* HfNb2C2N in P3m1: PET-OMat-S (machine-learned potential) cell volume V 69.82 Å³, number of atoms in the cell 6
* Ca4ScIn5 in P4/mmm, #123: r2SCAN meta-GGA cell volume (Z = 1) 269.9 Å³
* LiSrAl2InP4 in P-42m, #111: PBE+D3 cell volume (Z = 1) 212.4 Å³
* In2Al3P2As3 in R3m, #160: SevenNet-l3i5 (machine-learned potential) volume of the unit cell (hexagonal axes, 30 atoms) 741.3 Å³